Simulation summary

Ru₅Ta (P-62m) by OFR2 → unit cell volume (6 atoms) 84.49 Å³
NbNi2 (I4/mmm) by BLYP → unit cell volume (Z = 2) 83.03 Å³
CoMn (Pm-3m) by DFT-r2SCAN → unit cell volume (Z = 1) 22.93 Å³
rock-salt ScSb (Fm-3m) by DFT-PBEsol → unit cell volume (8 atoms) 196.1 Å³
NiPPr (P6₃/mmc) by DFT-r2SCAN → unit cell volume (Z = 2) 111.4 Å³, volume per atom 18.56 Å³
Sr2Fe2O5 (I-42m) by r²SCAN+U → unit cell volume (18 atoms) 250.6 Å³
GaAl2SbP2 (P3m1) by PET-OMat-S+D3(BJ) (machine-learned potential) → unit cell volume (Z = 1) 137.4 Å³
F₁₂MnOs₂ (P-1) by r²SCAN+U+rVV10 → unit cell volume 197.7 Å³, number of formula units Z 1